Computed values

* rhombohedral lithium calcium nitride (Li2Ca2N) (R-3m, no. 166): r2SCAN+rVV10 least plasma energy over polarisations 1.91 eV, ratio of the second-greatest to the greatest of the three principal plasma energies 1, share of sunlight that a flat surface absorbs 38 %, transmittance of daylight through a film 10 nm thick 82 %, plasmonic quality −ε1/ε2 at 1064 nm 0.00, reflectance at 1064 nm 81 %